Calculated properties

Crystal; Space group; System; Theory; Remark; Result
2D heterostructure PtSTe/ZrSe₂; -; -; r2SCAN+rVV10; unreliable, as it has next to no gap; "interlayer binding energy per unit area 15.1 meV/Å²; interlayer distance 3.58 Å; interface dipole energy -0.283 eV"
PdRh₂Hf₃; #65; -; r2SCAN meta-GGA; -; "5d orbital population per Hf atom (occupied states) 2.9; occupied Hf 5d band centre relative to E_F -3.08 eV; 4d orbital population per Rh atom (occupied states) 8.3; occupied Rh 4d band centre relative to E_F -3.38 eV; 4d orbital population per Pd atom (occupied states) 9.2; occupied Pd 4d band centre relative to E_F -4.13 eV"
ThCs₂I₅Cl; #107; -; r2SCAN+rVV10; -; "band gap pressure coefficient -203 meV/GPa; calculated band-gap deformation potential dE_g/d ln V 2.47 eV; calculated derivative of the smallest direct gap with respect to ln V 2.47 eV; bulk modulus 12.1 GPa"
(1 1 -1) As₁₆S₁₇ surface; #3; -; r2SCAN+rVV10; -; specific surface energy 0.14 J/m²
Nb2CAs MAX phase; P63/mmc; -; r2SCAN meta-GGA; -; "percent change in lattice parameter a per 1% change in volume 0.37; axial strain ε_c (%) at a volume strain of 1% 0.27"
InAu₅Pd₆; #71; -; r2SCAN meta-GGA; -; "distance between the nearest palladium and indium atoms 2.76 Å; distance between the nearest palladium and gold atoms 2.78 Å"
tetragonal YPO₄(110) on tetragonal PtS(110); -; -; r2SCAN+rVV10; -; "work per unit area to separate the interface into two free surfaces 0.526 J/m²; smallest cross-interface atomic separation 2.17 Å; interface dipole potential -0.683 eV"
Au₄Pt₅; #139; -; the bands' velocities (r2SCAN, with PBEsol's spin-orbit correction); -; Drude plasma frequency from r2SCAN, SOC-corrected where applicable 4.85 eV
ZnAg₂GeTe₂S₂; #5; -; HSE06 hybrid DFT; -; "calculated smallest direct gap 0.98 eV; calculated fundamental gap including spin–orbit effects 0.88 eV; volumetric mass density 5.40 g/cm³; decomposition energy ΔE_d (compound minus competing phases) 67 meV/atom"
CaNi3AgB; P6/mmm; -; r2SCAN meta-GGA; -; "imaginary part of the interband dielectric function at 0.5 eV 40; imaginary part of the interband dielectric function at 0.75 eV 47; imaginary part of the interband dielectric function at 1 eV 38; imaginary part of the interband dielectric function at 1.25 eV 28; imaginary part of the interband dielectric function at 1.5 eV 19; imaginary part of the interband dielectric function at 2 eV 19"
Cr₃GeC₂; #194; -; r2SCAN meta-GGA; -; "Re(ε) at 633 nm 2.2; imaginary part of the dielectric function at 633 nm 21"
ZrHfSi₂; #38; -; r2SCAN meta-GGA; -; mean imaginary part of the interband dielectric function from 800 to 2500 nm 37
Pt₆NiFe₃; #11; -; r2SCAN meta-GGA; -; volume 14.1 Å³/atom
LaAgN; P4/nmm; -; AM05; -; volume 18.0 Å³/atom
NiMg₄O₅; #12; -; DFT (PBEsol); -; magnetic moment 0.20 μB/atom
Ba2P2S6; P21/c; -; r2SCAN+rVV10; -; "E above hull 0.0 meV/atom; cohesive energy per atom 4.40 eV/atom; volumetric mass density 3.44 g/cm³"
OsHfSi; #46; -; r2SCAN, for the best-conducting or the mean polarisation; above a zero of ε1 at 0.94 eV that is too damped to count; lowest plasmon excitation energy (polarization-averaged or polarized along the best-conducting direction) 21.66 eV
Bi₂CmO₄At; #123; -; HSE06 hybrid DFT; -; calculated smallest direct gap 1.75 eV
Al₇ZnSc₃Ge; #63; -; r2SCAN meta-GGA; -; "r2SCAN plasma frequency 3.96 eV; ρ(300 K) for 8 nm × 8 nm wire from r2SCAN 29.5 micro-ohm cm; ρ_ph(77 K) from Ziman's formula with r2SCAN 2.53 micro-ohm cm; Drude relaxation time at 300 K (r2SCAN) 14.0 fs; r2SCAN phonon-limited TCR at 300 K 0.387 % per K; r2SCAN electrical resistivity anisotropy ratio (max/min) 5.49"
Ag₃La₄O₄S₄; #121; -; r2SCAN meta-GGA; -; "silver 4d density of states at the Fermi energy per eV per silver atom 0.39; lanthanum 5d density of states at the Fermi energy per eV per lanthanum atom 0.038; lanthanum 4f density of states at the Fermi energy per eV per lanthanum atom 0.024; oxygen 2p density of states at the Fermi energy per eV per oxygen atom 0.087; sulfur 3p density of states at the Fermi energy per eV per sulfur atom 0.95"
Sn₄RuCa; #140; Mössbauer hyperfine parameters of 99Ru; r2SCAN meta-GGA; -; "Ru Mössbauer isomer shift with respect to ruthenium metal -0.60 mm/s; quadrupole coupling eQV_zz at the Ru site -0.01 mm/s; Ru-site V_zz -0.107 ×10²¹ V/m²; EFG asymmetry parameter η at the Ru site 0.00"
zincblende ZnS; #216; vacancy on the Zn sublattice (V_{Zn}); r2SCAN meta-GGA; -; "metastable acceptor ionization energy (0/-1) 0.26 eV; metastable (-1/-2) double acceptor level above the valence band 0.61 eV"
Ag3Al; P-6m2; -; DFT-LDA; -; "DOS near E_F (about ±0.2 eV) 0.207 states/eV per atom; Fermi-surface average of v_F 10.53 10⁵ m/s"
K2CuHgF6; I4/m; -; r2SCAN meta-GGA; -; "valence band effective density of states N_v at 300 K 7.9e+19 per cm³; splitting between the top valence band and the next same-spin band 1.01 eV; magnitude of the VBM offset between spin channels 0.46 eV"